First-principles data

DFT-PBEsol predicts that platinum-site gold in Cu3PtLa2 [Fmmm] (1 in every 6 substituted) has a ΔE_sub of 0.5 eV.

DFT-r2SCAN gives ZrNbMn [I4mm] a DOS at EF of 0.60 per eV per atom.

DFT-r2SCAN gives CoFe3Sb4 [P-3m1] a ρ of 8.23 g/cm3, an energy above the lowest-energy combination of other phases of 133 meV/atom, a cohesive energy Ec of 3.55 eV/atom and a DOS(EF) of 0.61 per eV per atom.

r²SCAN+U predicts that PdNiBa2O5 [C2/m] has a net spin moment of 0.0 Bohr magnetons per atom.